First-principles data

CuAl [P4/mmm] was studied in LDA (remark: doubtful: the cell and its end members may not have kept one structure), where its ΔH_mix from the Fm-3m end members Cu and Al equals -167.0 meV/atom.